DFT results

Formula  Symmetry  Functional  Remark  Result
LaCeCu2O2Te2  P4mm  r2SCAN  -  average volume per atom 20.2 Å³ per atom
ZrN in contact with CdZnTe2 (001)  -  r2SCAN with HSE06 band edges  this method failed a lab check: a barrier's change between two contacts on one III–V crystal; this method failed a lab check: a barrier's change between two nitrides or other such compounds on Si or Ge  φ_Bn 1.04 eV; φ_Bp 0.44 eV
LiLaTh2N4  Cmcm  r2SCAN shifted to the HSE06 gap  -  long-wavelength refractive index 2.65; optical dielectric constant 7.01; real part of the complex refractive index at 589 nm 2.89; zero-frequency electronic birefringence Δn(0) 0.174; double refraction for 589 nm light 0.348; threshold energy for direct absorption of 1 per micrometer 2.20 eV
Sr2Mg3Ga  R-3m  r2SCAN  -  ratio of absorption cross-section to particle volume for a small sphere suspended in water at wavelengths of 400 to 700 nm 32 μm²/μm³; ratio of absorption cross-section to particle volume for a small sphere suspended in water at wavelengths of 700 to 1350 nm 4.6 μm²/μm³